We ran HSE06 on C substituting for P (site 3 of 3) in InAl4P3Sb2 in Cm (1 in 9) (remark: doubtful: it includes the strain energy of another functional's geometry) and found that its substitutional energy is 2.5 eV.
We ran r2SCAN on Ge substituting for In (11-fold site) in SrAg6In4 in P3 (1 in 12) and found that its substitutional energy is 0.5 eV.
We ran r2SCAN+rVV10 on Fe_Mn (site 2 of 2) in manganese bismuth sulfide (MnBi2S4) in P-1, triclinic (1 in every 4 substituted) (remark: not the ground state; doubtful: it includes the strain energy of another functional's geometry) and found that its substitutional energy is 1.5 eV.
We ran r2SCAN+rVV10 on P_Te (5-fold site) in barium tin telluride (Ba2SnTe3) in P-1, triclinic (1 in every 18 substituted) (remark: doubtful: it includes the strain energy of another functional's geometry) and found that its substitutional energy is 2.1 eV.
When Pb_Sn in strontium tin oxide (Sr4SnO6) in R-3c, rhombohedral (1 in every 4 substituted) is calculated with PBEsol, the substitutional energy is 2.6 eV.
We ran PBEsol on Fe_Ir (next to 12 Ir) in Ir-Co compound Ir3Co in P-6m2, hexagonal (1 in every 27 substituted) and found that its substitutional energy is -0.4 eV.
We ran OFR2 on Br substituting for Te in CdHg2Se2Te in Cm (1 in 6) (remark: doubtful: it includes the strain energy of another functional's geometry) and found that its substitutional energy is -0.3 eV.
When F_O (site 4 of 4) in monazite-type CaSeO4 in P21/c, monoclinic (1 in every 16 substituted) is calculated with SevenNet-0 (machine-learned potential), the substitutional energy is -0.9 eV.
When Ge_Al in chalcopyrite CuAlTe2 (1 in every 8 substituted) is calculated with HSE06 (remark: doubtful: it includes the strain energy of another functional's geometry), the substitutional energy is 2.0 eV.
We ran HSE06 on Co_Ni in titanium nickel antimonide (TiNiSb) in F-43m, cubic (1 in every 8 substituted) (remark: doubtful: it includes the strain energy of another functional's geometry) and found that its substitutional energy is 0.0 eV.
When In_Au (site 2 of 3) in Ba-Au-Ga-Sn compound Ba2Au4Ga3Sn in C222, orthorhombic (1 in every 12 substituted) is calculated with PET-OMat-S (machine-learned potential), the substitutional energy is 0.6 eV.
We ran TM on Cd_Cu in yttrium copper telluride (Y2CuTe) in P21/m, monoclinic (1 in every 8 substituted) (remark: doubtful: it includes the strain energy of another functional's geometry) and found that its substitutional energy is -0.1 eV.